Computed values

[r²SCAN] ScMnNiRh [Pmmm]: magnetic moment = 1.16 μB/atom
[r²SCAN] SrMg2H6 [P4/mmm]: magnetic moment = 0.00 μB/atom
[LDA] CrRh3 [#221]: magnetic moment = 0.27 μB/atom
[GGA-PBEsol] MnCoNi2 [#47], (001) in-plane biaxial strain of -1.5%: magnetic moment = 0.00 μB/atom
[HSE] beta-silylpotassium: magnetic moment = 0.00 μB/atom
[rev-vdW-DF2] FePt2Ni [#123]: magnetic moment = 1.16 μB/atom
[r²SCAN+U+rVV10] NiMn2O8 [P-3]: magnetic moment = 0.18 μB/atom
[r²SCAN] TlBiSnO6 [#149]: magnetic moment = 0.00 μB/atom
[r²SCAN] HfCo2Pd [P4/mmm]: magnetic moment = 0.46 μB/atom
[r²SCAN] NaCu2PdCl6 [#148]: magnetic moment = 0.10 μB/atom
[r²SCAN] Ni2RhGe [#123]: magnetic moment = 0.24 μB/atom
[r²SCAN] CeU2S5 [#33]: magnetic moment = 0.75 μB/atom